SCAN gives monoclinic Ge2 N8 Pb1 Si3 (Pm, No. 6) an average electron effective mass of 0.44 m_0.
r2SCAN meta-GGA predicts that K2Li2HfS4 (C2/m) (remark: doubtful) has an average electron effective mass of 0.55 m_0.
r2SCAN+U gives tetragonal Cr1 Nb1 O6 Zr1 (P4₂nm, No. 102) an average electron effective mass of 1.50 m_0.
r2SCAN+rVV10 predicts that RbBBr4 (Pmn21) has an average electron effective mass of 1.30 m_0.
r2SCAN meta-GGA gives cubic Na1 Sn1 Sr1 Tl1 (F-43m, No. 216) an average electron effective mass of 0.14 m_0.
r2SCAN+rVV10 gives orthorhombic As1 K2 P2 (Fmmm, No. 69) an average electron effective mass of 0.98 m_0.
r2SCAN meta-GGA predicts that trigonal Cs1 Mo1 Nb1 O6 (P3, No. 143) has an average electron effective mass of 7.80 m_0.
r2SCAN+SOC gives trigonal Cd2 Pb1 Se1 Te2 (P3m1, No. 156) (at a pressure of 2 GPa) an average electron effective mass of 1.02 m_0.
HSE06+D3 gives triclinic C₈H₁₀N₂O₆ (P1, No. 1) an average electron effective mass of 5.05 m_0.
r2SCAN meta-GGA predicts that monoclinic Fr2 K4 O5 Zn2 (C2/m, No. 12) has an average electron effective mass of 0.38 m_0.
r2SCAN meta-GGA predicts that tetragonal Na1 Pb1 (I4₁/acd, No. 142) has an average electron effective mass of 0.26 m_0.
r2SCAN meta-GGA gives monoclinic Ag1 Ge1 O5 Sn1 (C2/c, No. 15) an average electron effective mass of 10.00 m_0.
r2SCAN meta-GGA predicts that KH4C2PO6 (P21) has an average electron effective mass of 12.00 m_0.
r2SCAN meta-GGA predicts that trigonal Ag1 Cl3 Na2 (P-3m1, No. 164) has an average electron effective mass of 0.42 m_0.
r2SCAN meta-GGA predicts that Cs2Zn2SnTe4 (C2/m) (remark: doubtful) has an average electron effective mass of 0.35 m_0.
r2SCAN meta-GGA predicts that cubic K1 Na2 P1 (Fm-3m, No. 225) has an average electron effective mass of 0.17 m_0.
r2SCAN meta-GGA predicts that tetragonal Ca1 Ge1 Mn1 (P4/nmm, No. 129) has an average electron effective mass of 0.60 m_0.
r2SCAN meta-GGA gives rhombohedral Cd2 La3 O14 Sb3 (R-3m, No. 166) an average electron effective mass of 0.39 m_0.
r2SCAN meta-GGA predicts that monoclinic Ag5 F8 In1 (C2/m, No. 12) has an average electron effective mass of 0.49 m_0.
r2SCAN+rVV10 gives rhombohedral S2 Te1 (R-3m, No. 166) an average electron effective mass of 0.20 m_0.
r2SCAN+rVV10 predicts that triclinic C₁₃H₁₀F₃N₃O₂ (P-1, No. 2) has an average electron effective mass of 2.10 m_0.
r2SCAN meta-GGA gives cubic F1 K1 (Fm-3m, No. 225) an average electron effective mass of 0.55 m_0.
r2SCAN+rVV10 predicts that triclinic C₁₆H₂₆B₂N₂O₈ (P1, No. 1) has an average electron effective mass of 27.00 m_0.
DFT (PBEsol) predicts that rhombohedral Al1 Sb1 Te1 Zn1 (R3m, No. 160) has an average electron effective mass of 0.11 m_0.